DFT (r2SCAN) gives CaRhBN [P4/nmm] an interband ε2 (0.5 eV) of 7.8, an interband ε2 (0.75 eV) of 11, an interband ε2 (1 eV) of 12, an interband ε2 (1.25 eV) of 9.2, an interband ε2 (1.5 eV) of 9.5 and an interband ε2 (2 eV) of 8.0.